DFT results

Crystal & Space group & Method & Result \\
\hline
TbPtC2 & Amm2 & PBEsol & unit cell volume (Z = 2) 108.4 Å³ \\
Hf2SiN4 & Fd-3m & r2SCAN & volume of the unit cell (56 atoms) 641.6 Å³ \\
CeFe2P2 & I4/mmm & PBEsol & unit cell volume 141.8 Å³; number of formula units Z 2 \\
CsZn2PuBr8 & R-3 & r2SCAN+U & unit cell volume (hexagonal axes, 36 atoms) 1233 Å³; volume per atom 34.26 Å³ \\
calcite CaCO3 & R-3c & r2SCAN & conventional cell volume (hexagonal axes) 370.3 Å³; number of formula units Z 6; volume per atom 12.34 Å³ \\
silver subfluoride (Ag2F) & - & r2SCAN & cell volume V (3 atoms) 44.48 Å³; volume per atom 14.83 Å³ \\
Cd5SSe3Te & R3m & LDA & unit-cell volume (hexagonal axes) 669.8 Å³; number of formula units Z 3 \\
Cd2YSbO6 & R3 & r2SCAN & cell volume V (hexagonal axes, 30 atoms) 395.0 Å³ \\
Y3ZrTi2N6 & C2/m & vdW-DF3-opt1 & unit-cell volume (Z = 2) 289.4 Å³; volume per atom 12.06 Å³ \\
SnGe & P63mc & r2SCAN & cell volume 114.9 Å³; number of formula units Z 2 \\
Th2Sb2AsSe & P4mm & PBEsol & unit-cell volume 154.3 Å³; number of formula units Z 1; volume per atom 25.72 Å³ \\
Cu2Se & Pn-3m & PBE & conventional cell volume 145.0 Å³; number of atoms in the cell 6; volume per atom 24.17 Å³ \\
Ca2Rh3P3 & Immm & r2SCAN & conventional cell volume (32 atoms) 537.9 Å³ \\
Ba2SrSeO6 & Fm-3m & PET-MAD-S 1.6 (machine-learned potential) & volume of the conventional unit cell (40 atoms) 586.7 Å³; volume per atom 14.67 Å³ \\
IrNi & R-3m & r2SCAN & volume of the unit cell (hexagonal axes) 75.38 Å³; number of atoms in the cell 6 \\
LaPtGe2 & Cmcm & HSE06 & conventional cell volume 336.1 Å³; number of atoms in the cell 16 \\
YTaO4 & I41md & PBE & conventional cell volume 322.9 Å³; number of formula units Z 4 \\
CaIrGaMg & R3m & PET-OMAD-S (machine-learned potential) & unit cell volume (hexagonal axes, 12 atoms) 262.5 Å³; volume per atom 21.88 Å³ \\
cubic ZnSe & - & PBE & volume of the conventional unit cell (Z = 4) 190.3 Å³ \\
CsNaWCl6 & P312 & r2SCAN+rVV10 & cell volume V (Z = 1) 294.1 Å³ \\
Sr3GaO & Pm-3m & PBEsol & unit cell volume 130.3 Å³; number of formula units Z 1; volume per atom 26.06 Å³ \\
Ti2MoAl & P4/mmm & r2SCAN & conventional cell volume 64.27 Å³; number of formula units Z 1 \\
CuInGeSe4 & I-4 & r2SCAN+rVV10 & unit cell volume 341.2 Å³; number of formula units Z 2 \\
dhcp Al & - & MEAM (force field) & unit cell volume (4 atoms) 66.40 Å³ \\